Simulation summary

1. Bi2Tl2Ca (No. 139): PET-MAD-S 1.6 (machine-learned potential) ΔE relative to P63/mmc 6.05 meV/atom